According to r²SCAN+rVV10, the Cu2GeTe3(010)/Cu2SnTe3(010) interface, coincidence cell 2 has an ideal work of separation of 0.875 J/m^2, a minimum interfacial distance of 2.57 Å and a Φ(Cu2GeTe3) − Φ(Cu2SnTe3) of 0.181 eV.
According to r²SCAN+rVV10, the KI(100)/HfSe2(0001) interface has an ideal work of separation of 0.20 J/m^2, a minimum interfacial distance of 3.58 Å and an interface dipole Δ of -0.08 eV.
At the r²SCAN+rVV10 level, the Nb2O5(100)/Sr3P2O8(01-12) interface, coincidence cell 2 shows an ideal work of separation of 0.939 J/m^2, a minimum interfacial distance of 1.99 Å and an interface dipole Δ of 1.80 eV.
At the r²SCAN+rVV10 level, the rhombohedral LaAlO3(10-14)/PbTi3O7(100) interface shows an ideal work of separation of 1.35 J/m^2, a minimum interfacial distance of 1.87 Å and an interface dipole Δ of 0.959 eV.
At the r²SCAN+rVV10 level, Im-3m Na(110) on I4/m Nb21S8(110) shows an ideal work of separation of 1.20 J/m^2, a minimum interfacial distance of 3.03 Å and a Φ(Na) − Φ(Nb21S8) of -0.673 eV.
According to r²SCAN+rVV10, a NiAl(110) coating on Ta-terminated Ta2N(10−11) (ε-Fe2N type) has an ideal work of separation of 4.04 J/m^2, a min(W_sep, 2γ_metal) of 4.00 J/m^2, a wetting angle of 0 deg and a separation between the metal and substrate slabs of 1.70 Å.
According to r²SCAN+rVV10, the CoSi(100)/Mo2N(001) interface has an ideal work of separation of 3.72 J/m^2, a minimum interfacial distance of 2.01 Å and a Φ(CoSi) − Φ(Mo2N) of 0.853 eV.
According to r²SCAN+rVV10, the As2SO6(001)/hexagonal MoTe2(0001) interface has an ideal work of separation of 0.234 J/m^2, a minimum interfacial distance of 3.36 Å and an interface dipole Δ of -0.0120 eV.
According to r²SCAN+rVV10, the AlAs(111)A/GaP(111)B interface, coincidence cell 3 has a work of separation W_sep of 2.84 J/m^2, a minimum distance across the interface of 2.36 Å and an interface dipole Δ of -0.61 eV.
According to r²SCAN+rVV10, the YPt2(110)/cubic ZnS(110) interface (remark: this method failed a lab check: work of separation) has an ideal work of separation of 1.52 J/m^2.
At the r²SCAN+rVV10 level, P63mc BeO(10-10) on Fm-3m CaSe(100) shows an ideal work of separation of 1.14 J/m^2, a minimum interfacial distance of 2.36 Å and an interface dipole Δ of 0.452 eV.
At the r²SCAN+rVV10 level, the HfO2(010) [Pbca]/Sr3P2O8(01-12) interface shows an ideal work of separation of 1.63 J/m^2 and a minimum interfacial distance of 2.19 Å.
According to r²SCAN+rVV10, the LaBO3(011)/ZrSiO4(110) interface has an ideal work of separation of 0.51 J/m^2, a minimum interfacial distance of 2.39 Å and an interface dipole Δ of -2.02 eV.
According to r²SCAN+rVV10, a NiAl(110) coating on Zr-terminated SrZrO3(101) (orthorhombic perovskite type) (remark: this method failed a lab check: a work of adhesion's change between two substrates) has an ideal work of separation of 1.47 J/m^2, a min(W_sep, 2γ_metal) of 1.47 J/m^2 and a wetting angle of 105 deg.
At the r²SCAN+rVV10 level, the Pd(100)/Sr2Nb2O7(010) interface, coincidence cell 2 (remark: this method failed a lab check: work of separation) shows an ideal work of separation of 0.856 J/m^2.
At the r²SCAN+rVV10 level, the ZnCr2O4(111)/WSe2(0001) interface shows an ideal work of separation of 0.253 J/m^2, a minimum interfacial distance of 2.80 Å and an interface dipole Δ of 0.249 eV.
At the r²SCAN+rVV10 level, Fm-3m Pt(111) on Cmcm ZrSi(001), fit 4 shows an ideal work of separation of 4.79 J/m^2, a minimum interfacial distance of 2.32 Å and a Φ(Pt) − Φ(ZrSi) of 2.23 eV.
According to r²SCAN+rVV10, P4/mmm MnPt(001) on Fm-3m Co2FeAl(100) has an ideal work of separation of 4.99 J/m^2 and a minimum interfacial distance of 2.50 Å.
At the r²SCAN+rVV10 level, I4/mmm Sr2TiO4(001) on I4/m Ba2CaWO6(110) shows an ideal work of separation of 1.05 J/m^2, a minimum interfacial distance of 1.91 Å and an interface dipole Δ of -1.30 eV.
At the r²SCAN+rVV10 level, the Cu2MgSiS4(110)/YVO4(110) interface shows an ideal work of separation of 0.78 J/m^2, a minimum interfacial distance of 1.99 Å and an interface dipole Δ of 0.41 eV.
At the r²SCAN+rVV10 level, P6222 NbGe2(10-10) on Pnma Cr3C(001) shows an ideal work of separation of 4.61 J/m^2, a minimum interfacial distance of 2.37 Å and a Φ(NbGe2) − Φ(Cr3C) of -0.56 eV.
According to r²SCAN+rVV10, P21/c Ca3WO6(10-1) on P63/m Si3N4(10-10) has an ideal work of separation of 2.87 J/m^2, a minimum interfacial distance of 1.65 Å and an interface dipole Δ of -2.58 eV.
At the r²SCAN+rVV10 level, the YPd3(111)/WS2(0001) interface (remark: this method failed a lab check: work of separation) shows an ideal work of separation of 1.12 J/m^2.
At the r²SCAN+rVV10 level, P63/mmc La(0001) on Fm-3m LaH2(110) shows an ideal work of separation of 1.34 J/m^2, a minimum interfacial distance of 2.41 Å and a Φ(La) − Φ(LaH2) of 1.69 eV.
At the r²SCAN+rVV10 level, the As(0001)/CdCl2(0001) interface (remark: this method failed a lab check: work of separation) shows an ideal work of separation of 0.25 J/m^2.
At the r²SCAN+rVV10 level, the CuGaS2(110)/Si(110) interface shows a work of separation W_sep of 2.15 J/m^2 and a minimum distance across the interface of 2.23 Å.
At the r²SCAN+rVV10 level, BL LuCl(OH)2 shows a W_sep of 0.78 J/m^2, a k_s of 45.7 GPa/nm and a gap between the layers' outermost nuclei of 0.936 Å.
According to r²SCAN+rVV10, the Ho(0001)/TbPO4(100) interface (remark: this method failed a lab check: work of separation) has an ideal work of separation of 1.38 J/m^2.
At the r²SCAN+rVV10 level, P63/mmc Mg(0001) on P4mm PbTiO3(100) (remark: this method failed a lab check: work of separation) shows an ideal work of separation of 1.18 J/m^2.
According to r²SCAN+rVV10, Fm-3m La(111) on Fm-3m TaN(100) has an ideal work of separation of 2.56 J/m^2, a minimum interfacial distance of 2.33 Å and a Φ(La) − Φ(TaN) of 0.312 eV.
At the r²SCAN+rVV10 level, P-1 HfZrO4(101) [baddeleyite (-101)] on P-3m1 SrZn2P2(10-11) shows an ideal work of separation of 1.01 J/m^2, a minimum interfacial distance of 1.97 Å and an interface dipole Δ of 0.113 eV.
At the r²SCAN+rVV10 level, I4/mmm Pt2Si(112) on Pm-3m BaSnO3(110), fit 3 (remark: this method failed a lab check: work of separation) shows an ideal work of separation of 1.70 J/m^2.